formula & space group & theory & result \\
\hline
Ca₂AuGe₂Si & Fmmm & r²SCAN & main component V_zz of the EFG tensor at Ge 4.66 ×10²¹ V/m²; modulus of the germanium nuclear quadrupole coupling e²Qq/h 22.1 MHz; Ge NQR frequency ν_NQR (highest line) 3.67 MHz; main component V_zz of the EFG tensor at Si 1.95 ×10²¹ V/m² \\
MgIrB & P6̄m2 & r²SCAN & main component V_zz of the EFG tensor at Mg -0.88 ×10²¹ V/m²; η of the EFG at Mg 0.00; modulus of the magnesium nuclear quadrupole coupling e²Qq/h 4.24 MHz; Mg NQR frequency ν_NQR (highest line) 1.27 MHz; main component V_zz of the EFG tensor at B 2.02 ×10²¹ V/m²; η of the EFG at B 0.00 \\